Calculated properties

compound; space group; theory; remark; result
Mo3O8; P21/m; r2SCAN+U; -; "unit cell volume 1145 Å³; number of formula units Z 8"
Ge2 Se4 Ta1; #143; r2SCAN+rVV10; -; "unit cell volume 1341 Å³; number of formula units Z 8"
Cd3 Pb1 Se4; #8; vdW-DF3-opt2; -; unit cell volume (Z = 2) 467.0 Å³
TiAg2Al; P4/mmm; MACE-MPA-0 (machine-learned potential); -; unit cell volume (Z = 1) 67.02 Å³
Co3 Ge1 Pt1 Si3; #146; MACE-MPA-0 (machine-learned potential); -; "unit cell volume (hexagonal axes) 289.9 Å³; number of atoms in the cell 24; volume per atom 12.08 Å³"
Ge1 O8 Si1 Sn2; #82; GGA-PBE; -; unit cell volume (24 atoms) 251.4 Å³
Al1 Ga1 Sb2; #115; r2SCAN+rVV10; -; "unit cell volume 115.3 Å³; number of formula units Z 1"
CoCu7; P-6m2; EAM (force field); -; "unit cell volume 95.00 Å³; number of atoms in the cell 8"
Fe5Co2Pd2Pt; Amm2; EAM (force field); doubtful: it relaxed to a cell whose proportions differ from the given one's by over 8%; "unit cell volume 243.3 Å³; number of atoms in the cell 20; volume per atom 12.17 Å³"
Ca1 Sb2 Zn2; #164; TPSS; -; unit cell volume (Z = 1) 126.3 Å³
Ce1 K3 S6 U2; #12; r2SCAN+rVV10; -; "unit cell volume 654.7 Å³; number of atoms in the cell 24"
Ba1 O8 Sr1 Y4; #216; HSE; -; "unit cell volume 955.2 Å³; number of atoms in the cell 56; volume per atom 17.06 Å³"
Ba2 O8 Si2 Zr1; #147; r²SCAN; -; unit cell volume (13 atoms) 217.8 Å³
cubic La2O3; #206; BEEF-vdW; -; "unit cell volume (Z = 16) 1504 Å³; volume per atom 18.80 Å³"
In3 Ir2 Rh1 Ti1 Zr2; #38; PET-MAD-S 1.6 (machine-learned potential); -; "unit cell volume 327.0 Å³; number of formula units Z 2"
SmGaTe2; R-3m; r²SCAN; -; unit cell volume (hexagonal axes, 12 atoms) 388.0 Å³